tetragonal strontium zirconium oxide Sr₄Zr₃O₁₀ (I4/mmm), +1% [110] uniaxial strain | rigid-ion Morse (force field) | strain energy: 0.870 meV/atom | applied uniaxial stress (σ > 0 for tension): 1.862 GPa
monoclinic barium lead thorium oxide Ba₂PbThO₆ (P2₁/c) | r²SCAN | calculated band gap Eg: 2.7 eV